DFT (r2SCAN) run on Zn2In2F7 (space group C2/m) (remark: metallic, and in good metals electrons carry most of the heat) finished: ratio of bulk to shear moduli (K/G) = 2.95, compressional wave velocity = 4.14 km/s, speed of sound (transverse waves) = 2.00 km/s, Debye-averaged speed of sound = 2.25 km/s, Debye temperature (Θ_D) = 281 K, minimum lattice contribution to the thermal conductivity = 0.80 W/m·K
r2SCAN + spin-orbit coupling run on CaBi3O6 (space group R-3), electrons (remark: The undoped crystal's own electrons and holes change the coefficient by 10 μV/K or more up to 10²¹ per cm³ at 300 K, up to 10²¹ at 600 K and up to 10²¹ at 900 K, and the second set's often at heavier doping and lower temperature too. Those values, of which some even have their sign reversed, hang on the overlap, and on giving electrons and holes the same relaxation time. r2SCAN can close a real gap. HSE06 gives these bands no gap) finished: thermopower S with 1e+18 carriers/cm³ at 600 K = 16 uV/K, thermopower S with 1e+19 carriers/cm³ at 600 K = 16 uV/K, thermopower S with 1e+20 carriers/cm³ at 600 K = 17 uV/K, thermopower S with 1e+21 carriers/cm³ at 600 K = 28 uV/K